Simulation summary

Q: What does GGA-PBEsol give for AlZn3 in #12 (biaxially strained by -2% in the (010) plane) (remark: doubtful: the k-mesh, or the interpolation on it, may be too coarse)?
A: The energy relative to the unstrained cell is 4.236 meV/atom and the mean in-plane stress, positive in tension is -1.705 GPa.

Task: estimate the r²SCAN result for CdZn3Be2Se2Te4 in #5 (uniaxial strain ε = +2% along [100]).
Answer: energy relative to the unstrained cell 1.651 meV/atom and uniaxial stress, positive in tension 1.057 GPa

Task: estimate the GGA-PBEsol result for VLiBeO4 in #82 (ε_biax = +2.25% in the (100) plane, all other strains zero).
Answer: energy relative to the unstrained cell 4.876 meV/atom and mean in-plane stress, positive in tension 3.026 GPa

Task: estimate the rVV10 result for Pd2TeSeO6 in #8 (uniaxial strain ε = +1% along [010]).
Answer: energy relative to the unstrained cell 0.481 meV/atom and uniaxial stress, positive in tension 1.009 GPa

Task: estimate the rev-vdW-DF2 result for AlGa7Se5S3 in #156 (biaxially strained by +2.25% in the (0001) plane).
Answer: energy relative to the unstrained cell 7.541 meV/atom and mean in-plane stress, positive in tension 2.351 GPa

Task: estimate the PET-OMat-S (machine-learned potential) result for AlGaNbTi in #47 (biaxially strained by -1% in the (100) plane).
Answer: energy relative to the unstrained cell 1.462 meV/atom and mean in-plane stress, positive in tension -1.475 GPa

Task: estimate the SOGGA11 result for BiIn2Ni4Ti4Sb in #82 (biaxially strained by -0.5% in the (001) plane).
Answer: energy relative to the unstrained cell 0.835 meV/atom and mean in-plane stress, positive in tension -1.059 GPa

Task: estimate the revM06 result for rock-salt stannous selenide (biaxially strained by +2.25% in the (111) plane).
Answer: energy relative to the unstrained cell 3.625 meV/atom and mean in-plane stress, positive in tension 1.400 GPa

Task: estimate the PET-MAD-S 1.6 (machine-learned potential) result for zirconium monosulfide (ZrS) in #129 (biaxially strained by -3% in the (110) plane) (remark: doubtful: it relaxed to a cell whose proportions differ from the given one's by over 8%).
Answer: energy relative to the unstrained cell 26.73 meV/atom and mean in-plane stress, positive in tension -8.283 GPa

Task: estimate the BLYP result for cadmium carbodiimide (CdCN2) in #166 (uniaxial strain ε = -0.75% along [11-20]).
Answer: energy relative to the unstrained cell 0.174 meV/atom and uniaxial stress, positive in tension -0.546 GPa

Task: estimate the PBEsol+U result for zinc-blende ZnSe in #216 (uniaxial strain ε = +3% along [111]).
Answer: energy relative to the unstrained cell 5.430 meV/atom and uniaxial stress, positive in tension 2.881 GPa

Task: estimate the r²SCAN result for RbK2InCl4 in P2/m (-0.75% biaxial strain in the (001) plane).
Answer: energy relative to the unstrained cell 0.232 meV/atom and mean in-plane stress, positive in tension -0.156 GPa

Task: estimate the LDA result for Hg2CdMgSe4 in #156 (biaxially strained by -3% in the (0001) plane).
Answer: energy relative to the unstrained cell 13.49 meV/atom and mean in-plane stress, positive in tension -2.600 GPa

Q: What does MACE-MPA-0 (machine-learned potential) give for pyrochlore Mo2Y2O7 (ε_biax = +2% in the (001) plane, all other strains zero)?
A: The energy relative to the unstrained cell is 11.69 meV/atom and the mean in-plane stress, positive in tension is 6.962 GPa.

Task: estimate the GGA-PBEsol result for Y5Cu4Ga in P4/mmm (+1.2% uniaxial strain along [001]) (remark: doubtful).
Answer: energy relative to the unstrained cell 0.957 meV/atom

Task: estimate the PET-MAD-S 1.6 (machine-learned potential) result for Mo3Ti5C2N2 in #5 (applied [100]–[010] shear of +2.25%).
Answer: energy relative to the unstrained cell 2.033 meV/atom and shear stress 2.324 GPa

Q: What does r²SCAN give for molybdenum diphosphide (MoP2) in #12 (biaxially strained by -3% in the (001) plane)?
A: The energy relative to the unstrained cell is 31.76 meV/atom and the mean in-plane stress, positive in tension is -12.29 GPa.

Task: estimate the r²SCAN result for CdHOBr in P63mc (+1.5% biaxial strain in the (0001) plane).
Answer: energy relative to the unstrained cell 2.261 meV/atom and mean in-plane stress, positive in tension 1.445 GPa

Task: estimate the LDA result for ordered Sn0.5Ge0.5 in #38 (uniaxial ε_[100] = -1.5%, ε_⊥ = 0) (remark: doubtful).
Answer: energy relative to the unstrained cell 2.070 meV/atom

Task: estimate the PET-OMAD-S (machine-learned potential) result for InTi2N in #194 (uniaxial strain ε = -0.8% along [1-100]).
Answer: energy relative to the unstrained cell 0.440 meV/atom and uniaxial stress, positive in tension -1.337 GPa

Task: estimate the PBEsol+D3(BJ) result for wurtzite boron monophosphide (biaxially strained by +0.5% in the (10-10) plane).
Answer: energy relative to the unstrained cell 0.811 meV/atom and mean in-plane stress, positive in tension 2.228 GPa

Q: What does r²SCAN give for TiSiC2 in P-4m2 (+2% uniaxial strain along [001])?
A: The energy relative to the unstrained cell is 3.447 meV/atom and the uniaxial stress, positive in tension is 4.869 GPa.

Q: What does r2SCAN+D3(BJ)-ATM give for cubic double perovskite strontium aluminum niobate (uniaxial ε_[110] = +1.6%, ε_⊥ = 0)?
A: The energy relative to the unstrained cell is 3.204 meV/atom and the uniaxial stress, positive in tension is 5.377 GPa.

Task: estimate the r²SCAN result for MgZn2O3 in I-4m2 (+1% biaxial strain in the (001) plane).
Answer: energy relative to the unstrained cell 0.664 meV/atom and mean in-plane stress, positive in tension 1.008 GPa